Compound & Symmetry & Functional & Remark & Result \\
\hline
Bi$_2$Cd$_4$O & I4/mmm & HSEsol & - & unit cell volume 321.2 Å³; number of formula units Z 2 \\
Pd$_2$NiO$_3$ & Pm & r²SCAN+U & - & unit cell volume 276.2 Å³; number of formula units Z 4; volume per atom 11.51 Å³ \\
LiZnP & F-43m & PBEsol & - & unit cell volume 182.7 Å³; number of atoms in the cell 12; volume per atom 15.22 Å³ \\
Rb2SnO2 & P21/m & r²SCAN & - & unit cell volume (Z = 2) 257.7 Å³ \\
Cu$_4$MgCe & F$\bar{4}$3m & r²SCAN & - & unit cell volume (24 atoms) 379.2 Å³ \\
NiCoMo$_2$Ti$_4$ & I4/mmm & EAM (force field) & - & unit cell volume (Z = 2) 248.5 Å³; volume per atom 15.53 Å³ \\
Zn$_2$Hg$_2$Se$_3$S & Pc & r²SCAN+rVV10 & - & unit cell volume (16 atoms) 393.3 Å³ \\
Ni$_2$La$_2$AsP & P$\bar{6}$m2 & LAK & - & unit cell volume 123.6 Å³; number of atoms in the cell 6 \\
VSn2PtS7Te & Cm & SevenNet-0 (machine-learned potential) & - & unit cell volume 561.4 Å³; number of formula units Z 2 \\
BeHgS2 & I-42d & PBEsol & - & unit cell volume (16 atoms) 301.3 Å³ \\
RbAgCdS2 & P2/c & r²SCAN & - & unit cell volume (10 atoms) 270.5 Å³ \\
FeAl2O4 & Fd-3m & PBE+D3 & D3 may have made this false & unit cell volume (56 atoms) 542.1 Å³ \\
Mg$_2$B$_3$ & R$\bar{3}$m & r²SCAN & - & unit cell volume (hexagonal axes, Z = 6) 322.2 Å³ \\
PbK$_4$CS & R3m & PET-OMat-S+D3(BJ) (machine-learned potential) & - & unit cell volume (hexagonal axes) 733.2 Å³; number of formula units Z 3 \\
Pb4SSeTe2 & R-3m, No. 166 & PBEsol & - & unit cell volume (hexagonal axes) 721.3 Å³; number of formula units Z 3; volume per atom 30.05 Å³ \\
PbSnNb$_{10}$ & C2/m & PET-OMat-S (machine-learned potential) & - & unit cell volume 455.2 Å³; number of formula units Z 2; volume per atom 18.96 Å³ \\
ScZnPO & P4/nmm & r²SCAN & - & unit cell volume 117.7 Å³; number of formula units Z 2; volume per atom 14.72 Å³ \\
Pd$_6$MgY & P4/mmm & r²SCAN & - & unit cell volume (8 atoms) 129.8 Å³; volume per atom 16.22 Å³ \\
NiGd$_2$O$_4$ & I4/mmm & PBE & - & unit cell volume (Z = 2) 180.7 Å³; volume per atom 12.91 Å³ \\
Yb3Si5 & P-62m & r²SCAN & - & unit cell volume (Z = 1) 158.2 Å³ \\
tantalum(III) nitride (TaN) & P6$_3$/mmc & r²SCAN & - & unit cell volume 85.12 Å³; number of atoms in the cell 8 \\
Fe2CoAl2Ga2 & Fmmm & PBEsol & - & unit cell volume (28 atoms) 361.8 Å³; volume per atom 12.92 Å³ \\
Ca$_3$BO$_3$P & P6$_3$/mmc & r²SCAN & - & unit cell volume 262.4 Å³; number of formula units Z 2 \\
Bi7TiSi8O28 & P1 & r²SCAN & - & unit cell volume (44 atoms) 581.2 Å³ \\
Zn$_2$SrSiAs & I4mm & PET-OMAD-S (machine-learned potential) & - & unit cell volume 198.5 Å³; number of atoms in the cell 10 \\
Sn$_4$In$_2$NiPd & P$\bar{3}$m1 & PBEsol & - & unit cell volume 181.0 Å³; number of atoms in the cell 8; volume per atom 22.63 Å³ \\
magnesium thioindate (MgIn$_2$S$_4$) & Imma & optB86b-vdW & - & unit cell volume 625.5 Å³; number of atoms in the cell 28 \\
Sc3Ru2Au & P4/mmm & vdW-DF3-opt1 & - & unit cell volume (6 atoms) 101.1 Å³; volume per atom 16.85 Å³ \\
Ca2VO3 & P-3m1 & r²SCAN+U & - & unit cell volume 73.74 Å³; number of atoms in the cell 6 \\
Ti2NbWAl2 & I4mm & r²SCAN-L & - & unit cell volume 390.3 Å³; number of atoms in the cell 24 \\
NbKTe$_2$ & P6$_3$/mmc & optB86b-vdW & - & unit cell volume 222.0 Å³; number of atoms in the cell 8 \\
ordered As$_2$Te$_{1.5}$S$_{1.5}$ & Cm & PET-OMAD-S+D3(BJ) (machine-learned potential) & - & unit cell volume 446.1 Å³; number of atoms in the cell 20 \\